First-principles data

zinc-blende ZnS, Fe_Zn center
functional: HSE
(+/0) charge transition level above the VBM: 0.66 eV
(+/0) charge transition level below the CBM: 2.71 eV
(0/-) charge transition level above the VBM: 3.22 eV
(0/-) charge transition level below the CBM: 0.15 eV
experiment: ZnS (phase not stated): defect level above the valence band = 1.75 eV (for Fe, single donor (0/+))

SrCuBiAs (space group P4/nmm, no. 129)
functional: r2SCAN+rVV10
spectral width of the hyperbolic regime: 0.99 eV
mean ε2 over 800–2500 nm (interband only, no Drude term): 11

PH4Br (space group P4/nmm, no. 129), 2D form, 3-layer slab
functional: HISS
effective mass of electrons: 0.72 mₑ

suolunite (Ca2Si2O5(OH)2·H2O) (space group Fdd2, no. 43)
functional: r²SCAN
elastic tensor component C11: 107 GPa
elastic tensor component C12: 22.0 GPa
elastic tensor component C13: 35.9 GPa
elastic tensor component C22: 125 GPa
elastic tensor component C23: 58.9 GPa
elastic tensor component C33: 130 GPa

Na2Nb2Se3S (space group P3m1, no. 156)
functional: HSE
calculated maximum bandgap in the neighbourhood of the Fermi energy: 0.990 eV
calculated energy of the lowest unoccupied state relative to the highest occupied state: 0.990 eV

Ba2ZnSb2 (space group Ibam, no. 72), C_Sb center
functional: HSE
remark: further charges may be stable
(2+/+) charge transition level above the VBM: 0.05 eV
(2+/+) charge transition level below the CBM: 0.75 eV
(+/-) charge transition level above the VBM: 0.52 eV
(+/-) charge transition level below the CBM: 0.28 eV

Pb2Rh2O7 pyrochlore
functional: SCAN
theoretical density: 9.26 g/cm³

Cs2MnNp2S6 (space group C2/m, no. 12)
functional: r2SCAN+rVV10
calculated minimum direct band gap: 1.01 eV
calculated E_g^SOC: 0.91 eV

Ta6Nb5Ir (space group Immm, no. 71)
functional: r2SCAN+DMFT at 600 K with a fixed double counting
minimum of the magnetic-ion character at the VBM and at the CBM (DMFT, 0 if gapless or if the gap is set by a wide band): 0.00 %

Ca2Ag2Zn (space group C2/m)
functional: optB88-vdW
density of electronic states g(E) within roughly 0.4 eV on either side of the Fermi level: 0.534 states/eV per atom

KAs4O6I (space group P6/mmm, no. 191), CB electrons
functional: r2SCAN+SOC
Seebeck coefficient (1e+18 cm⁻³ doping, 300 K): -507 μV/K
Seebeck coefficient (1e+19 cm⁻³ doping, 300 K): -314 μV/K
Seebeck coefficient (1e+20 cm⁻³ doping, 300 K): -148 μV/K
Seebeck coefficient (1e+21 cm⁻³ doping, 300 K): -47 μV/K

YScS3 (space group Pnma, no. 62), T/K = 300
functional: r²SCAN
frequency at which the normalised accumulated lattice thermal conductivity reaches 50%: 69 cm^-1
frequency at which the normalised accumulated lattice thermal conductivity reaches 90%: 211 cm^-1

Sr3Rh4As4 (space group Pmmm, no. 47)
functional: r²SCAN
reflectance at a wavelength of 450 nm: 45 %
reflectance at a wavelength of 550 nm: 52 %
reflectance at a wavelength of 633 nm: 51 %
reflectance at a wavelength of 650 nm: 51 %

NbNiPt2 (space group Pmmn)
functional: r²SCAN
per-atom electron population of the occupied Nb(4d) states: 4.2
barycentre of the filled part of the Nb 4d band referenced to the Fermi energy: -3.43 eV
per-atom electron population of the occupied Ni(3d) states: 8.9
barycentre of the filled part of the Ni 3d band referenced to the Fermi energy: -1.66 eV
per-atom electron population of the occupied Pt(5d) states: 8.9
barycentre of the filled part of the Pt 5d band referenced to the Fermi energy: -4.13 eV

Sr4GaRuO8 (space group Cmmm)
functional: HSE
calculated electronic band gap: 2.7 eV

K3Cu3As2 (space group R-3m, no. 166), CB electrons
functional: r2SCAN+SOC
Seebeck coefficient (1e+18 cm⁻³ doping, 300 K): -533 μV/K
Seebeck coefficient (1e+19 cm⁻³ doping, 300 K): -337 μV/K
Seebeck coefficient (1e+20 cm⁻³ doping, 300 K): -156 μV/K
Seebeck coefficient (1e+21 cm⁻³ doping, 300 K): -48 μV/K

PbSe3 (space group P2_1/m, no. 11), CB electrons
functional: HSE06+SOC
(PF/τ)_max (900 K): 38 ×10¹⁰ W/(m K² s)

ZrTa4Ru5 (space group P4/mmm, no. 123)
functional: r²SCAN
real dielectric function ε_1(633 nm): 11
imaginary part of the relative permittivity at 633 nm: 22

perovskite RbYbF3
functional: r²SCAN
average partial charge on rubidium by Bader partitioning: 0.87 e
average partial charge on ytterbium by Bader partitioning: 1.74 e
average partial charge on fluorine by Bader partitioning: -0.87 e

ZnO (space group P3m1, no. 156)
functional: r²SCAN
frequency ω of the strongest infrared-active mode: 395 cm^-1
band strength A of the most intense IR absorption: 661 km/mol
total infrared absorption intensity: 1011 km/mol
highest LO frequency of the IR-active modes: 564 cm^-1
experiment: ZnO (P63mc): zone-centre LO phonon = 72 meV (approximate)

CaLaRhPt (space group Amm2, no. 38)
functional: r²SCAN
unscreened free-electron (Drude) plasma energy: 1.67 eV
smallest principal value of unscreened ħω_p: 1.20 eV
lowest volume plasmon energy E_p: 10.96 eV
solar absorptance of an opaque sample: 45 %
light transmittance τ_v of a 10 nm layer: 22 %
spectral width of the hyperbolic regime: 0.00 eV

CsCrP2TeS6 (space group C2, no. 5)
functional: r2SCAN+rVV10
calculated electronic band gap: 1.8 eV

Rb4Ac3InO8 (space group R-3m)
functional: r²SCAN
effective hole mass parallel to the ab plane: 1.3 mₑ
hole effective mass along [001]: 2.9 mₑ

Co2CuSnGe (space group Pmma)
functional: r²SCAN
density of states at the Fermi level: 0.44 per eV per atom